DFT results

Q: What does r2SCAN+rVV10 give for Rh3Sb [I4/mmm]?
A: The unit cell volume is 119.9 Å³ and the number of formula units Z is 2.

Task: estimate the PET-OMat-S (machine-learned potential) result for Rb4SnPbAs4 [I222].
Answer: volume of the conventional unit cell (20 atoms) 783.2 Å³

Task: estimate the r2SCAN meta-GGA result for Co5Fe2Ge [Pbam].
Answer: conventional cell volume (Z = 2) 182.1 Å³

Q: What does PW91 give for Mg3SSeTe [P3m1]?
A: The unit cell volume is 170.6 Å³ and the number of atoms in the cell is 6.

Q: What does HISS give for MoTiP2 [P-3m1]?
A: The conventional cell volume (4 atoms) is 56.96 Å³.

Q: What does HSE12s+SOC give for AuBaSi [P63/mmc]?
A: The unit cell volume (6 atoms) is 162.8 Å³.

Task: estimate the PET-OMAD-S (machine-learned potential) result for Mg2Ca [P63/mmc].
Answer: volume of the unit cell 330.9 Å³, number of formula units Z 4 and volume per atom 27.57 Å³

Q: What does HSE06 hybrid DFT give for MgCd2Se3 [Immm]?
A: The volume of the unit cell is 266.5 Å³, the number of formula units Z is 2 and the volume per atom is 22.21 Å³.